First-principles data

hexagonal AlIn2As3 (aluminum indium arsenide) [No. 182] | HSE06 | electronic density of states near the Fermi level (within about 0.4 eV) 0.313 states/eV per atom | highest Γ-point phonon frequency of the simulation cell 206.8 1/cm | energy relative to the composition-weighted average of AlAs and InAs in their P63/mmc forms 61.38 meV atom⁻¹